RbHgAlSe<sub>3</sub> [P2<sub>1</sub>/c, No. 14], (110) face / r2SCAN / surface energy σ 0.09 J m-2
LaNiRhP<sub>2</sub> [P4/nmm, No. 129] / r2SCAN / formation energy from the elements -1.13 eV/atom
Ta4Nb4Ru [I4/mmm], (332) surface / r2SCAN+rVV10 / work function φ 3.93 eV
CaSn<sub>4</sub>Te<sub>5</sub> [I4/mmm, No. 139] / r2SCAN+rVV10 / crystallographic density D<sub>x</sub> 6.00 g/cm^3 / energy relative to competing phases 10 meV atom⁻¹ / cohesive energy 3.46 eV/atom